compound  symmetry  functional  unit-cell volume [Å³]  number of atoms in the cell
TaCu₂  I4/mmm  PET-OMat-S (machine-learned potential)  84.08  6